P-3m1 BaMg2P2(0001) on Fd-3m Si(111), fit 2
functional: r²SCAN+rVV10 with HSE06 band edges
valence offset (film less substrate): -1.16 eV
conduction offset (film less substrate): -0.521 eV

Mg3InAl (Pnma)
functional: r2SCAN meta-GGA
field gradient Vzz (In): -2.61 ×10²¹ V/m²
field gradient's asymmetry (In): 0.28
quadrupole coupling size (In): 48.8 MHz
highest NQR line (In): 8.08 MHz
field gradient Vzz (Al): -0.58 ×10²¹ V/m²
field gradient's asymmetry (Al): 0.59

MnNiZn6 (I4/mmm), at 6 GPa
functional: MGGAC
net magnetic moment: 0.00 μB per atom

LaAuS2 (Pmma), neutral S interstitial, 32-atom cell
functional: HSE06 hybrid DFT
calculated widest gap near the Fermi level: 0.868 eV
calculated gap between filled and empty levels: 0.868 eV

BaZn2AlSn (I4mm)
functional: r2SCAN meta-GGA
interband ε2 (3 eV): 18
interband ε2 (5 eV): 4.8

Al5Si (Cm)
functional: r2SCAN meta-GGA
unscreened plasma energy of free electrons: 11.01 eV
least unscreened plasma energy over polarisations: 10.51 eV
lowest plasmon: 16.65 eV
plasmonic quality −ε1/ε2 at 633 nm: 3.1
sunlight absorbed by an opaque piece: 7 %
daylight through a 10 nm film: 7 %

Tl3Cr2PaSe6 (C2/m)
functional: r²SCAN+rVV10
formation energy: -0.88 eV per atom

Y6Al2Bi (Immm)
functional: r2SCAN meta-GGA
mean Bader basin volume (Y): 23.6 Å³
mean Bader basin volume (Al): 35.1 Å³
mean Bader basin volume (Bi): 46.8 Å³